Calculated properties

In3GaP3As (Cm) | GGA-PBEsol | cell volume V: 394.1 Å³ | number of formula units Z: 2 | volume per atom: 24.63 Å³
tantalum ruthenium nitride Ta2RuN (P-6m2) | HSEsol | unit cell volume (4 atoms): 52.58 Å³
potassium hexachlorotungstate(IV) (I4/m) | r²SCAN+rVV10 | unit-cell volume (Z = 2): 464.9 Å³
barium magnesium manganese fluoride Ba2Mg2MnF10 (C2/m) | r²SCAN+U | conventional cell volume: 825.6 Å³ | number of formula units Z: 4
ZnSiPAs (R3m) | GGA-PBE | cell volume (hexagonal axes, Z = 3): 255.0 Å³
ordered Mg0.2Cd0.4Hg0.4Te (C2/m) | r²SCAN | unit-cell volume (20 atoms): 562.9 Å³
Au-Sn-In compound Au4SnIn (Cmmm) | PET-OMat-S (machine-learned potential) | unit cell volume: 244.5 Å³ | number of atoms in the cell: 12
sodium strontium phosphide NaSrP (F-43m) | optB88-vdW | cell volume V: 346.6 Å³ | number of atoms in the cell: 12
glaserite-type Rb3NaRu2O8 | r²SCAN | cell volume: 251.0 Å³ | number of formula units Z: 1
BaSe2 (C2/c) | LDA | volume of the unit cell: 371.9 Å³ | number of atoms in the cell: 12
Ta-W compound Ta4W3 (P6/mmm) | MS1 | volume of the unit cell (Z = 1): 121.6 Å³
CaMg2As2 (P-3m1) | PET-OMAD-S (machine-learned potential) | conventional cell volume: 114.5 Å³ | number of formula units Z: 1
CoNiCu (Imm2) | r²SCAN | cell volume V (Z = 2): 65.52 Å³
Ni-Ag compound NiAg8 (I4/mmm) | HSE | cell volume V (18 atoms): 303.5 Å³
germanium carbide (P63/mmc) | r²SCAN+rVV10 | unit cell volume: 64.43 Å³ | number of formula units Z: 2
3R-silver indium oxide | r²SCAN+rVV10 | conventional cell volume (hexagonal axes): 174.8 Å³ | number of formula units Z: 3
ordered Hg0.25Cd0.75Se (Pmn21) | r²SCAN+rVV10 | unit cell volume (16 atoms): 457.0 Å³ | volume per atom: 28.56 Å³
t-lanthanum vanadate | GGA-PBEsol | conventional cell volume: 358.3 Å³ | number of atoms in the cell: 24 | volume per atom: 14.93 Å³
Cu2ZnGeTe2S2 (P1) | HSE | volume of the unit cell: 183.1 Å³ | number of atoms in the cell: 8 | volume per atom: 22.89 Å³
LaTiO3 (Imma) | r²SCAN | unit cell volume: 244.7 Å³ | number of atoms in the cell: 20
MnFe2F8 (Cmmm) | HSE | unit cell volume (44 atoms): 600.2 Å³ | volume per atom: 13.64 Å³
thallium(I) oxide (P-3m1) | r²SCAN+rVV10 | conventional cell volume: 68.31 Å³ | number of formula units Z: 1
CoPtPdNi (I-4m2) | r²SCAN (remark: doubtful: the cell isn't fully relaxed) | volume of the unit cell: 105.1 Å³ | number of atoms in the cell: 8
SrAu2GeS2Se2 (P1) | HSE | unit cell volume (Z = 2): 448.9 Å³